First-principles data

Within LDA, delafossite ScCuO₂ (R-3m) is found to have a lowest q = 0 optical phonon frequency ν_opt (minus sign if imaginary) of 135.3 cm⁻¹, an average linear thermal expansion coefficient at room temperature of 1.624 ppm/°C, a linear thermal expansion coefficient perpendicular to the c axis at room temperature of 4.698 ppm/°C, an αc at room temperature of -4.522 ppm/°C, a macroscopic Grüneisen parameter at room temperature of 0.282 and a Cp (300 K) of 77.44 J/(mol K).